Simulation summary

According to r²SCAN, Zr3Ta3N (space group Fd-3m, cubic) has a nearest neighbours (Zr–N) of 2.35 Å and a nearest neighbours (Ta–Ta) of 2.73 Å. At the r2SCAN+rVV10 with HSE06 band edges level, F-43m TiCoSb(110) grown on Pnma LaScO3(001) shows a valence offset (film less substrate) of 3.19 eV and a conduction offset (film less substrate) of -1.25 eV. According to r2SCAN with HSE06 band edges, substitutional Fe on the Mg site in MgTe2O5 (space group Pbcn, orthorhombic) (remark: further charges may be stable) has a transition level above valence band (+1/0) of 1.54 eV and a transition level below conduction band (+1/0) of 1.83 eV. According to r²SCAN, Rb3Hg2ZnF9 (space group P-3m1) has a field gradient Vzz (Zn) of 0.31 ×10²¹ V/m², a field gradient's asymmetry (Zn) of 0.00, a quadrupole coupling size (Zn) of 0.912 MHz and a highest NQR line (Zn) of 0.274 MHz.